Calculated properties

formula & space group & functional & relative weight of the Rashba component in the r2SCAN conduction-band-edge spin texture [%] & valley splitting at the valence band maximum (r2SCAN) [meV] \\
\hline
CaHfN₂ (calcium hafnium nitride) & R3̄m & r2SCAN with spin-orbit coupling & 0.00 & 0.000 \\